r2SCAN predicts that SrPt3P (space group P4/nmm) has a total magnetic moment of 0.00 μB/formula unit. r2SCAN+rVV10 predicts that Bi2PtO6 (space group P321) has a total spin moment of 0.00 μB/formula unit.